| formula | space group | system | theory | remark | result |
|---|---|---|---|---|---|
| ScZr8Co9Ni3Sn9 | #157 | double counting: fixed, bands: r2scan, kelvin: 600 | r2SCAN+DMFT at 600 K with a fixed double counting | - | relative DMFT spectral weight of the magnetic ions at the poorer gap edge (taken as 0 for no gap or a gap set by a wide band) 0.00 %; electronic heat capacity coefficient by DMFT 144 mJ/(mol K²) |
| A15 Mo3Sn | Pm-3n | - | PBEsol+DMFT | - | electronic specific heat coefficient 6.388 mJ/(mol K²) |
| YAg2Zn4 | #139 | - | DFT-r2SCAN | - | distance to the convex hull 46 meV/atom; cohesive energy of the solid 2.48 eV per atom; density of states at the Fermi energy 0.29 per eV per atom; bare Sommerfeld coefficient 4.83 mJ/(mol K²); calculated density 7.86 g/cm³ |
| Eu4CmS5 | #139 | - | DFT-r2SCAN | - | distance to the convex hull 12 meV/atom; cohesive energy of the solid 5.11 eV per atom; density of states at the Fermi energy 0.25 per eV per atom; bare Sommerfeld coefficient 0.71 ×10⁻⁴ k_B/K per atom; calculated density 6.87 g/cm³; total magnetic moment 20.88 μB per formula unit |
| amorphous Ti49Ta31Al20 oxide | - | - | r2SCAN+rVV10 | a learned potential made the glass | vibrational entropy at 300 K 2.10 k_B per atom; zero-point energy per atom 76.9 meV/atom |
| Ta2VC2Si | #107 | - | PBEsol+DMFT | - | electronic specific heat coefficient 5.772 mJ/(mol K²) |
| Ba2Mg3In4 | #64 | - | DFT-r2SCAN | - | distance to the convex hull 99 meV/atom; cohesive energy of the solid 2.45 eV per atom; density of states at the Fermi energy 0.52 per eV per atom; bare Sommerfeld coefficient 11.07 mJ/(mol K²); calculated density 5.01 g/cm³ |
| Ti2Ru5AlB2 | P4/mbm | - | DFT-r2SCAN | - | distance to the convex hull 0.0 meV/atom; cohesive energy of the solid 6.36 eV per atom; density of states at the Fermi energy 0.54 per eV per atom; bare Sommerfeld coefficient 12.6 mJ/(mol K²); calculated density 8.68 g/cm³ |
| ZrRhCu4 | F-43m | - | DFT-r2SCAN | - | distance to the convex hull 0.0 meV/atom; cohesive energy of the solid 4.76 eV per atom; density of states at the Fermi energy 0.73 per eV per atom; bare Sommerfeld coefficient 10.26 mJ/(mol K²); calculated density 9.37 g/cm³ |
| Ti3AuC | P21/m | - | DFT-r2SCAN | - | distance to the convex hull 92 meV/atom; cohesive energy of the solid 5.65 eV per atom; density of states at the Fermi energy 0.61 per eV per atom; bare Sommerfeld coefficient 7.20 mJ/(mol K²); calculated density 8.10 g/cm³; DFT+SOC formation energy -0.645 eV per atom |
| Hf2FeIn | #123 | - | PBEsol+DMFT | - | electronic specific heat coefficient 11.248 mJ/(mol K²) |
| PdAu2Ge4 | #10 | - | DFT-r2SCAN | - | distance to the convex hull 128 meV/atom; cohesive energy of the solid 3.77 eV per atom; density of states at the Fermi energy 0.35 per eV per atom; bare Sommerfeld coefficient 5.74 mJ/(mol K²); calculated density 9.49 g/cm³; DFT+SOC formation energy -0.001 eV per atom |